First-principles data

Compound & Symmetry & Case & Theory & Remark & Result \\
\hline
wurtzite-stannite MnCu₂GeSe₄ & - & - & r2SCAN & - & Cu RMS displacement per axis at 0 K 0.054 Å; Mn RMS displacement per axis at 0 K 0.052 Å; Ge RMS displacement per axis at 0 K 0.042 Å; Se RMS displacement per axis at 0 K 0.044 Å \\
Al₄InFe₇ & P3̄m1 & - & HSE06 & - & magnetic moment per atom 1.56 μB per atom \\
Ga₅P₃Se₃ & Pmm2 & Mg incorporated on the Ga sublattice, site 2g at 0 0.34 0.01 & DD-RSH-CAM & further charges may be stable & (1+/0) donor level above the valence band 0.22 eV; (1+/0) donor level below the conduction band 1.58 eV; (0/1−) acceptor level above the valence band 0.55 eV; (0/1−) acceptor level below the conduction band 1.25 eV \\
silicon & - & substitutional Ga atom adjacent to a substitutional B atom & HSE06 & - & (0/1−) acceptor level above the valence band 0.22 eV; (0/1−) acceptor level below the conduction band 0.92 eV; (1−/2−) double acceptor level above the valence band 0.40 eV; (1−/2−) double acceptor level below the conduction band 0.75 eV \\